DFT results

[DFT-r2SCAN] hexagonal Cs3Ba4(CO3)3F5 in P63mc: elastic constant (C11) = 65.8 GPa, elastic constant (C12) = 26.6 GPa, elastic constant (C13) = 29.1 GPa, elastic constant (C33) = 85.2 GPa, elastic constant (C44) = 19.2 GPa
[DFT-r2SCAN] LiLuO2 in I41/amd: formation energy = -3.16 eV/atom
[DFT-HSE06] trigonal thallium cadmium chromium bromide TlCdCrBr6 in P312, in the TlCdCrCl6 lattice: largest spin moment on one atom = 3.009 μB
[DFT-HSE06] orthorhombic InAsSe3 in Cmc21, selenium antisite on the arsenic site (remark: further charges may be stable): transition level above valence band (+1/-1) = 0.62 eV, transition level below conduction band (+1/-1) = 0.60 eV
[DFT-r2SCAN] cubic intermetallic SrLaZnGa in F-43m: volume = 27.8 Å³/atom
[DFT-r2SCAN] monoclinic magnesium zinc oxide Mg3ZnO4 in Cm: electronic permittivity = 3.09, ionic permittivity = 3.31, refractive index = 1.76, birefringence = 0.023, reflectance below the gap = 0.076, electronic polarisability = 9.26 Å³ per formula unit
[DFT-HSE06] 4H-SiC in P63mc, Ti on Si's site next to a vacancy of Si (remark: Ti_Si–v_Si(-1) can rearrange into a lower defect; Ti_Si–v_Si can rearrange into a lower defect; v_Si can rearrange into a lower defect): binding energy (positive if they attract) (Fermi level at mid-gap) = 0.19 eV
[MACE-MPA-0 (machine-learned potential)] Ca2LiPt4Ge3 in P-4m2: shear modulus (Hill average) = 18.87 GPa, Young's modulus (Hill average) = 52.89 GPa, elastic constant C11 = 113.7 GPa, elastic constant C12 = 58.68 GPa, elastic constant C13 = 91.26 GPa, elastic constant C33 = 129.6 GPa
[r2SCAN+U] orthorhombic titanium niobium oxide Ti3NbO8 in Cmc21: largest spin moment within a sphere = 0.28 μB, mean spin splitting in the top 1 eV of filled states = 0.004 eV, mean spin splitting in the bottom 1 eV of empty states = 0.012 eV, best other order less best altermagnet = 0.2 meV per magnetic atom
[DFT-r2SCAN] monoclinic intermetallic CoPd2 in C2/m, (100) facet, 19.4 Å thick film: mean distance to the nearest neighbour = 2.522 Å, distance between the film's outermost nuclei = 18.86 Å, shortest distance between two atoms = 2.434 Å
[DFT-r2SCAN] orthorhombic BaGeSi in Pmmm: bulk modulus = 37 GPa
[r2SCAN and r2SCAN+rVV10] BaAu2GeS4 in I222 (remark: signs depend on the cell's orientation): Pockels coefficient (r41) = -5.68 pm/V, Pockels coefficient (r52) = -2.31 pm/V, Pockels coefficient (r63) = -1.61 pm/V
[PET-OMat-S (machine-learned potential)] SrBaSi in P42/mmc: lowest optical phonon at the zone centre (negative if imaginary) = 22.15 cm⁻¹
[PET-OMat-S (machine-learned potential)] cubic calcium zinc oxide CaZn7O12 in Im-3: bulk modulus = 108 GPa
[DFT-r2SCAN] rhombohedral intermetallic Y4NiRh2 in R-3m: colour CIELAB (L*) = 75, colour CIELAB (a*) = 3, colour CIELAB (b*) = 12, colour CIELAB (C*) = 12
[DFT-r2SCAN] orthorhombic intermetallic Ti2TaIr3 in Pmma: mean Bader basin volume (Ti) = 8.9 Å³, mean Bader basin volume (Ta) = 12.9 Å³, mean Bader basin volume (Ir) = 20.3 Å³
[DFT-r2SCAN] orthorhombic intermetallic ScGa2 in Cmmm, (110) facet, outermost layer half a plane of Ga, subsurface Ga and Sc: outer atoms move out from slab middle (Ga) = 0.00 Å
[DFT-r2SCAN] Sr3BiMnFeTa2O12 in Cc: density = 7.24 g/cm³, energy above competing phases = 42 meV/atom, cohesive energy = 6.00 eV/atom
[DFT-r2SCAN] orthorhombic intermetallic Au4InSnBi2 in Imma: mean Bader basin volume (Au) = 25.9 Å³, mean Bader basin volume (In) = 19.1 Å³, mean Bader basin volume (Sn) = 20.3 Å³, mean Bader basin volume (Bi) = 25.1 Å³
[r2SCAN with independent particles and HSE06's gap, at long wavelengths] orthorhombic Na5AsS4Br2 in Amm2: long-wave birefringence by independent particles = 0.035, long-wave refractive index by independent particles = 1.86
[r2SCAN+rVV10] monoclinic K2ThSeS2 in C2/m: electron density of states mass = 1.2 m_e, effective density of conduction states at 300 K = 3.2e+19 per cm³, distance to the next conduction band = 0.21 eV, hole mass = 3.5 m_e, hole density of states mass = 4.0 m_e, effective density of valence states at 300 K = 2e+20 per cm³
[DFT-r2SCAN] rhombohedral intermetallic La2Mg2Zn15 in R-3m: unscreened plasma energy of free electrons = 3.91 eV, least unscreened plasma energy over polarisations = 3.80 eV, lowest plasmon = 12.24 eV, plasmonic quality −ε1/ε2 at 633 nm = 0.31, sunlight absorbed by an opaque piece = 31 %, daylight through a 10 nm film = 13 %
[r2SCAN+rVV10] rhombohedral cesium gadolinium telluride CsGdTe2 in R-3m: sizes of spin moments (with spin-orbit coupling, Gd) = 7.01 μB
[HISS] La5NS4 in I4/mmm, (110) surface, 8.6 Å film: work function = 1.89 eV
[DFT-r2SCAN] cubic calcium copper silicide Ca3Cu6Si2 in Im-3m: shear modulus = 46.1 GPa, Young's modulus = 116 GPa, Poisson ratio = 0.26, density = 5.08 g/cm³, hydrostatic bulk modulus = 81.1 GPa, universal anisotropy index = 0.04
[DFT-HSE06] tetragonal indium gallium phosphide InGaP2 in P-4m2, SL with (m, n) = (2, 2): theoretical band gap = 1.86 eV; vs measured: Ga0.5In0.5P (alloy, F-43m): band gap 1.9 eV (298 K, direct, random alloy (disordered Ga/In))
[DFT-r2SCAN] tetragonal intermetallic Sc2FeGa4Sn2 in I4/mmm, (001) in-plane biaxial strain of +1.5%: lattice constant a = 4.285 Å, lattice constant c = 18.89 Å, density = 6.341 g/cm³, mean distance to the nearest neighbour = 2.662 Å, shortest distance from Ga to its first shell of neighbours = 2.477 Å, longest distance from Ga to its first shell of neighbours = 3.037 Å
[DFT-PBEsol] monoclinic silver hafnium phosphide Ag2HfP2 in C2/m: volume = 17.6 Å³/atom
[r2SCAN+U] monoclinic bismuth iron titanium oxide Bi2FeTiO6 in C2/c: distance to the next valence band of its spin = 0.91 eV
[r2SCAN+D3(BJ)] tetragonal rubidium silver zinc oxide RbAgZnO2 in I4mm: formation energy = -0.85 eV/atom
[DFT-r2SCAN] trigonal strontium nickel copper germanide Sr2Ni3CuGe2 in P3m1: interband ε2 (3 eV) = 6.8, interband ε2 (5 eV) = 4.6
[DFT-HSE06] wurtzite-derived Mg2SbN3 in Cmc21, substitutional carbon on the nitrogen site, site at 0 0.35 0.88, multiplicity 4, Wyckoff letter a: transition level above valence band (0/-1) = 1.34 eV, transition level below conduction band (0/-1) = 1.36 eV